Simulation summary

Formula  Space group  System  Method  Result
Sn2O3  C2/m  +2% biaxial strain in the (001) plane  MACE-MPA-0+D3(BJ) (machine-learned potential)  V/N 15.5 A^3/atom
C2 O6 Pb1 Rb2  No. 166  -  r²SCAN  average Bader volume per Rb atom 24.4 Å3; average Bader volume per Pb atom 22.8 Å3; average Bader volume per C atom 3.6 Å3; average Bader volume per O atom 16.4 Å3
HgCd3SeTe3  R3m  -  LDA  frequency of the lowest Γ-point optical mode (negative values denote imaginary frequencies) 18.91 1/cm
Co1 Cu2 Pt4  No. 65  -  r²SCAN  total magnetic moment per atom 0.40 μB/atom
Ag1 Cu3  No. 123  neutral missing copper atom (V_Cu) (next to 4 Ag and 8 Cu), 32-atom cell  r²SCAN  DOS within ~0.4 eV of E_F 0.283 states/eV per atom
Hf2 Ni1 Rh1  No. 11  -  r²SCAN  spectral width of the hyperbolic regime 0.00 eV; mean imaginary dielectric constant ε₂ due to interband transitions at wavelengths of 800 to 2500 nm 41
C1 N2 Ni1  No. 166  -  AM05  highest spin magnetic moment among all atomic sites 1.158 μB
Na1 Ni1 O9 P3  No. 146  -  HSE06  calculated band-gap energy 6.22 eV
Ca3 Tl1  No. 225  (111) slab, terminated by Ca over Ca and Tl  r²SCAN  work function Φ 2.91 eV
Ca2 N2 Ni1  No. 12  -  r²SCAN  elastic constant C11 138 GPa; elastic constant C12 49.3 GPa; elastic constant C13 28.8 GPa; elastic constant C22 211 GPa; elastic constant C23 44.0 GPa; elastic constant C33 179 GPa
I2 Mg1  No. 166  two-dimensional crystal, 3 layers  optB86b-vdW  calculated smallest valence-to-conduction band gap at the same k-point 3.868 eV
F2 Li1 Rb1  No. 15  -  r²SCAN  u_rms(F) along a at 298 K 0.145 Å; b-axis RMS displacement of F at 298 K 0.154 Å; square root of the c-axis mean-square displacement (MSD) of F at 298 K 0.137 Å